DFT results

Formula & Symmetry & Theory & Result \\
\hline
SnGaF$_5$ & C2/c & DFT (r2SCAN) & unit-cell volume 391.7 Å³; number of atoms in the cell 28 \\
Zn$_2$Hg$_3$Mg$_2$Te$_7$ & R3m & DFT (r2SCAN) & unit cell volume (hexagonal axes, Z = 3) 1386 Å³ \\
Ag2InSnSb2 & R3m & hybrid DFT (HSE06) & unit-cell volume (hexagonal axes) 464.5 Å³; number of atoms in the cell 18; volume per atom 25.81 Å³ \\
OsV$_3$Hf$_2$ & R$\bar{3}$m & DFT (r2SCAN) & unit cell volume (hexagonal axes, 18 atoms) 290.4 Å³ \\
SnTi$_2$ & I4/mmm & DFT (LDA) & unit cell volume 103.3 Å³; number of formula units Z 2; volume per atom 17.22 Å³ \\
MoS3 & P-1 & r²SCAN+rVV10 & volume of the unit cell (64 atoms) 1325 Å³ \\
VZr$_4$N$_4$ & I4/m & DFT (r2SCAN) & volume of the unit cell (18 atoms) 229.0 Å³ \\
Zn$_3$CaSeTe$_3$ & R3m & DFT (PBEsol) & unit cell volume (hexagonal axes) 709.2 Å³; number of formula units Z 3; volume per atom 29.55 Å³ \\